Simulation summary

Y2ScTe3 (Immm) by r²SCAN+rVV10 => G 28.9 GPa, E 75.9 GPa, transverse contraction ratio 0.32, volumetric mass density 6.05 g/cc, bulk modulus 68.4 GPa, AU 4.8